At the HSE06+SOC level, the Al0.75Ga0.25As0.5625Sb0.4375–InP heterointerface grown on InP(001) shows a band offset CBM(InP) − CBM(Al0.75Ga0.25As0.5625Sb0.4375) of -0.647 eV, a band offset VBM(Al0.75Ga0.25As0.5625Sb0.4375) − VBM(InP) of 0.487 eV, a calculated energy gap of Al0.75Ga0.25As0.5625Sb0.4375 of 1.544 eV and a calculated energy gap of InP of 1.384 eV. According to HSE06+SOC, In0.75Ga0.25As/GaAs0.5625Sb0.4375 on InP(001) has a band offset CBM(GaAs0.5625Sb0.4375) − CBM(In0.75Ga0.25As) of 0.524 eV, a band offset VBM(In0.75Ga0.25As) − VBM(GaAs0.5625Sb0.4375) of -0.282 eV, a calculated energy gap of In0.75Ga0.25As of 0.448 eV and a calculated energy gap of GaAs0.5625Sb0.4375 of 0.690 eV. According to a dielectric-dependent hybrid+SOC, the CaHfxSn1−xO3 (x = 0.75)–BaTiO3 heterointerface grown on SrTiO3(001) (remark: this method failed a lab check: barrier for electrons) has a band offset CBM(BaTiO3) − CBM(CaHf0.75Sn0.25O3) of -2.84 eV. At the HSE06+SOC level, the InxGa1−xSb (x = 0.125)–In0.3125Al0.6875As0.75Sb0.25 heterointerface grown on GaSb(001) shows a band offset CBM(In0.3125Al0.6875As0.75Sb0.25) − CBM(In0.125Ga0.875Sb) of 0.0726 eV, a band offset VBM(In0.125Ga0.875Sb) − VBM(In0.3125Al0.6875As0.75Sb0.25) of 0.579 eV, a calculated energy gap of In0.125Ga0.875Sb of 0.453 eV and a calculated energy gap of In0.3125Al0.6875As0.75Sb0.25 of 1.10 eV. According to HSE06+SOC, the MgS–Zn0.4375Cd0.1875Mg0.375S heterointerface grown on GaAs(001) has a band offset CBM(Zn0.4375Cd0.1875Mg0.375S) − CBM(MgS) of -0.537 eV, a band offset VBM(MgS) − VBM(Zn0.4375Cd0.1875Mg0.375S) of -0.700 eV, a calculated energy gap of MgS of 4.534 eV and a calculated energy gap of Zn0.4375Cd0.1875Mg0.375S of 3.297 eV. At the HSE06+SOC level, Si/Si0.875Ge0.125 on Si0.25Ge0.75(001) shows a band offset CBM(Si0.875Ge0.125) − CBM(Si) of 0.097 eV, a band offset VBM(Si) − VBM(Si0.875Ge0.125) of -0.063 eV, a calculated energy gap of Si of 0.627 eV and a calculated energy gap of Si0.875Ge0.125 of 0.662 eV. At the HSE06+SOC level, the GaAs–In0.5625Al0.1875Ga0.25P heterointerface grown on GaAs(001) shows a band offset CBM(In0.5625Al0.1875Ga0.25P) − CBM(GaAs) of 0.245 eV, a band offset VBM(GaAs) − VBM(In0.5625Al0.1875Ga0.25P) of 0.536 eV, a calculated energy gap of GaAs of 1.304 eV and a calculated energy gap of In0.5625Al0.1875Ga0.25P of 2.085 eV. According to HSE06+SOC, the InxGa1−xAs (x = 0.75)–In0.125Al0.875As0.25Sb0.75 heterointerface grown on InAs(110) has a band offset CBM(In0.125Al0.875As0.25Sb0.75) − CBM(In0.75Ga0.25As) of 1.38 eV, a band offset VBM(In0.75Ga0.25As) − VBM(In0.125Al0.875As0.25Sb0.75) of -0.105 eV, a calculated energy gap of In0.75Ga0.25As of 0.174 eV and a calculated energy gap of In0.125Al0.875As0.25Sb0.75 of 1.45 eV. At the HSE06+SOC level, the In0.75Al0.1875Ga0.0625As–AlSb heterointerface grown on In0.875Al0.125As(001) shows a band offset CBM(AlSb) − CBM(In0.75Al0.1875Ga0.0625As) of 1.05 eV, a band offset VBM(In0.75Al0.1875Ga0.0625As) − VBM(AlSb) of -0.371 eV, a calculated energy gap of In0.75Al0.1875Ga0.0625As of 0.651 eV and a calculated energy gap of AlSb of 1.33 eV. At the HSE06+SOC level, the In0.125Al0.875As0.625P0.375–GaAs1−xPx (x = 0.0625) heterointerface grown on GaAs(001) shows a band offset CBM(GaAs0.9375P0.0625) − CBM(In0.125Al0.875As0.625P0.375) of -0.006 eV, a band offset VBM(In0.125Al0.875As0.625P0.375) − VBM(GaAs0.9375P0.0625) of -0.621 eV, a calculated energy gap of In0.125Al0.875As0.625P0.375 of 1.982 eV and a calculated energy gap of GaAs0.9375P0.0625 of 1.354 eV. At the HSE06+SOC level, the GaP1−xSbx (x = 0.25)–AlxGa1−xAs (x = 0.625) heterointerface grown on AlAs0.3125P0.6875(001) shows a band offset CBM(Al0.625Ga0.375As) − CBM(GaP0.75Sb0.25) of -0.119 eV, a band offset VBM(GaP0.75Sb0.25) − VBM(Al0.625Ga0.375As) of 0.406 eV, a calculated energy gap of GaP0.75Sb0.25 of 1.463 eV and a calculated energy gap of Al0.625Ga0.375As of 1.750 eV. At the HSE06+SOC level, the GaAs1−xSbx (x = 0.0625)–CdxMg1−xS (x = 0.3125) heterointerface grown on Ge(110) (remark: this method failed a lab check: barrier for electrons) shows a band offset CBM(Cd0.3125Mg0.6875S) − CBM(GaAs0.9375Sb0.0625) of 0.143 eV. At the HSE06+SOC level, the InxAl1−xP (x = 0.9375)–InxGa1−xAs (x = 0.875) heterointerface grown on InP(001) shows a band offset CBM(In0.875Ga0.125As) − CBM(In0.9375Al0.0625P) of -0.544 eV, a band offset VBM(In0.9375Al0.0625P) − VBM(In0.875Ga0.125As) of -0.570 eV, a calculated energy gap of In0.9375Al0.0625P of 1.483 eV and a calculated energy gap of In0.875Ga0.125As of 0.369 eV. According to HSE06+SOC, the InAs–Al0.3125Ga0.6875As0.5625Sb0.4375 heterointerface grown on InP(001) has a band offset CBM(Al0.3125Ga0.6875As0.5625Sb0.4375) − CBM(InAs) of 0.869 eV, a band offset VBM(InAs) − VBM(Al0.3125Ga0.6875As0.5625Sb0.4375) of -0.0574 eV, a calculated energy gap of InAs of 0.319 eV and a calculated energy gap of Al0.3125Ga0.6875As0.5625Sb0.4375 of 1.13 eV. According to HSE06+SOC, the InAs–GaSb heterointerface grown on InAs(001) has a band offset CBM(GaSb) − CBM(InAs) of 0.898 eV, a band offset VBM(InAs) − VBM(GaSb) of -0.588 eV, a calculated energy gap of InAs of 0.300 eV and a calculated energy gap of GaSb of 0.610 eV. In experiments on the interface of GaSb with InAs, the valence band offset is 0.51 eV (in size). In experiments on the interface of InAs with GaSb, the conduction band offset is 0.88 eV (GaSb's edge is the higher, 300 K). At the HSE06+SOC level, the GaP–Al0.875Ga0.125As0.8125P0.1875 heterointerface grown on GaP(001) shows a band offset CBM(Al0.875Ga0.125As0.8125P0.1875) − CBM(GaP) of -0.478 eV, a band offset VBM(GaP) − VBM(Al0.875Ga0.125As0.8125P0.1875) of -0.073 eV, a calculated energy gap of GaP of 2.218 eV and a calculated energy gap of Al0.875Ga0.125As0.8125P0.1875 of 1.667 eV. At the HSE06+SOC level, the AlAs1−xPx (x = 0.125)–ZnSe1−xTex (x = 0.0625) heterointerface grown on ZnSe0.9375Te0.0625(110) (remark: this method failed a lab check: barrier for electrons) shows a band offset CBM(ZnSe0.9375Te0.0625) − CBM(AlAs0.875P0.125) of -0.149 eV. At the HSE06+SOC level, the CdxMg1−xSe (x = 0.25)–HgxMg1−xSe (x = 0.25) heterointerface grown on Hg0.25Mg0.75Se(001) shows a band offset CBM(Hg0.25Mg0.75Se) − CBM(Cd0.25Mg0.75Se) of -0.454 eV and a calculated energy gap of Hg0.25Mg0.75Se of 2.11 eV. According to HSE06+SOC, the MgSe1−xTex (x = 0.125)–MgSe heterointerface grown on MgSe0.9375Te0.0625(001) has a band offset CBM(MgSe) − CBM(MgSe0.875Te0.125) of 0.005 eV, a band offset VBM(MgSe0.875Te0.125) − VBM(MgSe) of 0.413 eV, a calculated energy gap of MgSe0.875Te0.125 of 3.075 eV and a calculated energy gap of MgSe of 3.493 eV. According to HSE06+SOC, In0.25Al0.0625Ga0.6875Sb/In0.1875Al0.75Ga0.0625Sb on InAs(001) has a band offset CBM(In0.1875Al0.75Ga0.0625Sb) − CBM(In0.25Al0.0625Ga0.6875Sb) of 0.431 eV, a band offset VBM(In0.25Al0.0625Ga0.6875Sb) − VBM(In0.1875Al0.75Ga0.0625Sb) of 0.320 eV, a calculated energy gap of In0.25Al0.0625Ga0.6875Sb of 0.496 eV and a calculated energy gap of In0.1875Al0.75Ga0.0625Sb of 1.247 eV. According to HSE06+SOC, the InAs–Al0.6875Ga0.3125As0.125Sb0.875 heterointerface grown on GaSb(110) has a band offset CBM(Al0.6875Ga0.3125As0.125Sb0.875) − CBM(InAs) of 1.385 eV, a band offset VBM(InAs) − VBM(Al0.6875Ga0.3125As0.125Sb0.875) of -0.282 eV, a calculated energy gap of InAs of 0.253 eV and a calculated energy gap of Al0.6875Ga0.3125As0.125Sb0.875 of 1.356 eV. At the HSE06+SOC level, the InxGa1−xAs (x = 0.4375)–InxAl1−xP (x = 0.5625) heterointerface grown on In0.375Ga0.625As(001) shows a band offset CBM(In0.5625Al0.4375P) − CBM(In0.4375Ga0.5625As) of 0.634 eV, a band offset VBM(In0.4375Ga0.5625As) − VBM(In0.5625Al0.4375P) of 0.618 eV, a calculated energy gap of In0.4375Ga0.5625As of 0.723 eV and a calculated energy gap of In0.5625Al0.4375P of 1.97 eV. According to a dielectric-dependent hybrid+SOC, SrHf0.75Ti0.25O3/KTa0.25Nb0.75O3 on KTa0.5Nb0.5O3(001) (remark: this method failed a lab check: barrier for electrons) has a band offset CBM(KTa0.25Nb0.75O3) − CBM(SrHf0.75Ti0.25O3) of -1.685 eV. At the HSE06+SOC level, the Al0.9375Ga0.0625As0.5625P0.4375–Ge heterointerface grown on Ge(110) (remark: this method failed a lab check: barrier for electrons) shows a band offset CBM(Ge) − CBM(Al0.9375Ga0.0625As0.5625P0.4375) of 0.088 eV.